First-principles data

F-43m BAs(110) on P42/mmc PtS(101) was studied in r2SCAN+rVV10, where its work of separation equals 1.36 J/m², its shortest distance across equals 1.92 Å and its interface dipole equals -0.173 eV.
Within r2SCAN+rVV10, PtSe2(0001) on cubic GeTe(111) (remark: this method failed a lab check: work of separation) is found to have a work of separation of 0.348 J/m².
Ag(100) on Mn2Au(001) was studied in r2SCAN+rVV10, where its work of separation equals 2.37 J/m², its shortest distance across equals 2.60 Å and its contact potential equals 0.316 eV.
Ti2GaC(10-10) on TaB(010) was studied in r2SCAN+rVV10, where its work of separation equals 4.63 J/m², its shortest distance across equals 2.16 Å and its contact potential equals -0.382 eV.
Within r2SCAN+rVV10, R-3m Ca2Pt3O8(0001) on R-3 MgPSe3(0001) is found to have a work of separation of 0.42 J/m², a shortest distance across of 3.20 Å and an interface dipole of 1.43 eV.
I41/amd Mo2N(100) on P63/mmc Ru(10-10) was studied in r2SCAN+rVV10, where its work of separation equals 4.47 J/m², its shortest distance across equals 2.09 Å and its contact potential equals -0.86 eV.
R-3m Pt2Te3(0001) on R-3 CaSnF6(01-12) was studied in r2SCAN+rVV10 (remark: this method failed a lab check: work of separation), where its work of separation equals 0.20 J/m².
Ru(0001) on tetragonal GeO2(100) was studied in r2SCAN+rVV10 (remark: this method failed a lab check: work of separation), where its work of separation equals 1.54 J/m².
Within r2SCAN+rVV10, InSb(100) on BaHI(001) is found to have a work of separation of 0.434 J/m², a shortest distance across of 3.29 Å and an interface dipole of 0.325 eV.
two-layer IrBr3 was studied in r2SCAN+rVV10, where its work of separation equals 0.228 J/m², its shear stiffness equals 11.8 GPa/nm and its gap between the layers' outermost nuclei equals 3.219 Å.
SrTl(110) on LiB3O5(100) was studied in r2SCAN+rVV10 (remark: this method failed a lab check: work of separation), where its work of separation equals 0.69 J/m².
KNbO3(010) on SnO2(110), lattice match 2 was studied in r2SCAN+rVV10, where its work of separation equals 1.58 J/m², its shortest distance across equals 2.01 Å and its interface dipole equals -1.53 eV.
Within r2SCAN+rVV10, TbTe(100) on Ba2ZrS4(001) (remark: this method failed a lab check: work of separation) is found to have a work of separation of 0.77 J/m².
Within r2SCAN+rVV10, ZrB2(0001) on HfB2(0001), lattice match 4 is found to have a work of separation of 9.16 J/m², a shortest distance across of 2.50 Å and a contact potential of 1.38 eV.
Mg3Sb2(01-11) on SnO2(101), lattice match 4 was studied in r2SCAN+rVV10, where its work of separation equals 2.25 J/m², its shortest distance across equals 1.93 Å and its interface dipole equals 0.140 eV.
Within r2SCAN+rVV10, I4/mcm Ta2Ni(211) on P-6m2 GaSe(0001) (remark: this method failed a lab check: work of separation) is found to have a work of separation of 1.69 J/m².
IrSi(010) on PtAs2(110) was studied in r2SCAN+rVV10 (remark: this method failed a lab check: work of separation), where its work of separation equals 2.53 J/m².
Fe(110) on PdHg(110), lattice match 3 was studied in r2SCAN+rVV10, where its work of separation equals 3.08 J/m², its shortest distance across equals 2.47 Å and its contact potential equals 0.348 eV.
Within r2SCAN+rVV10, CaF2(110) on CuGaSe2(110) is found to have a work of separation of 0.678 J/m², a shortest distance across of 1.90 Å and an interface dipole of -2.01 eV.
Within r2SCAN+rVV10, cubic GeTe(110) on B6As(10-11) is found to have a work of separation of 1.87 J/m², a shortest distance across of 2.14 Å and an interface dipole of -0.58 eV.
Within r2SCAN+rVV10, Cmce KO(010) on Fm-3m MgO(100) is found to have a work of separation of 0.38 J/m², a shortest distance across of 2.30 Å and an interface dipole of -1.53 eV.
Within r2SCAN+rVV10, P63/mmc Al5C3N(0001) on F-43m BP(111)B is found to have a work of separation of 3.06 J/m², a shortest distance across of 1.65 Å and an interface dipole of -2.73 eV.
La2Hf2O7(110) on AlSb(110) was studied in r2SCAN+rVV10, where its work of separation equals 0.806 J/m², its shortest distance across equals 1.76 Å and its interface dipole equals -1.38 eV.
Within r2SCAN+rVV10, LuPd(110) on Co2MnSi(110) is found to have a work of separation of 2.98 J/m², a shortest distance across of 2.48 Å and a contact potential of -1.29 eV.
Within r2SCAN+rVV10, Fm-3m NbC(100) on I41/amd ThSiO4(110) (remark: this method failed a lab check: work of separation) is found to have a work of separation of 1.05 J/m².
Si(100) on Bi4Ge3O12(100), lattice match 2 was studied in r2SCAN+rVV10, where its work of separation equals 1.73 J/m², its shortest distance across equals 1.62 Å and its interface dipole equals -0.756 eV.
Within r2SCAN+rVV10, TiO2(101) (I41/amd) on SnNb2O6(100) is found to have a work of separation of 0.36 J/m², a shortest distance across of 2.53 Å and an interface dipole of 0.09 eV.
Within r2SCAN+rVV10, cubic LaAlO3(110) on Sb2Te3(0001) is found to have a work of separation of 0.372 J/m², a shortest distance across of 3.18 Å and an interface dipole of -0.0319 eV.
Within r2SCAN+rVV10, BeO(10-10) on La2Si2O7(001) is found to have a work of separation of 1.27 J/m², a shortest distance across of 1.64 Å and an interface dipole of 1.16 eV.
Within r2SCAN+rVV10, Bi2Te3(0001) on SrZn2As2(0001) is found to have a work of separation of 0.46 J/m² and a shortest distance across of 2.87 Å.
Within r2SCAN+rVV10, P63/mmc WS2(0001) on R-3m KDyS2(0001) is found to have a work of separation of 0.27 J/m², a shortest distance across of 3.14 Å and an interface dipole of 2.24 eV.
rhombohedral Al2O3(0001) on Y6WO12(10-11) was studied in r2SCAN+rVV10, where its work of separation equals 2.39 J/m², its shortest distance across equals 1.73 Å and its interface dipole equals 1.33 eV.